First-principles data

PbAs2O6 (space group No. 162), calculated at 600 K by r2SCAN meta-GGA => phonon frequency below which 50% of the heat is carried for a grain size of 100 nm 170 1/cm, phonon frequency below which 90% of the heat is carried for a grain size of 100 nm 401 1/cm
half-Heusler TiRhSb (space group No. 216), calculated at 600 K by r2SCAN meta-GGA => phonon frequency below which 50% of the heat is carried for a grain size of 100 nm 86 1/cm, phonon frequency below which 90% of the heat is carried for a grain size of 100 nm 178 1/cm